Calculated properties

r2SCAN+rVV10 predicts that Ni2RhTe3 (P21/m) has a center-to-center distance between adjacent layers in the bulk of 6.58 Å and a shortest interlayer contact of 3.76 Å.